At the r²SCAN+rVV10 level, CeSbS (P4/nmm) shows a theoretical E$_{gap}$ of 0.00 eV. At the r2SCAN meta-GGA level, SrNiPtGe$_{2}$ (I$\bar{4}$m2) shows a ρλ along the worst axis of 14.3 ×10⁻¹⁶ Ω m².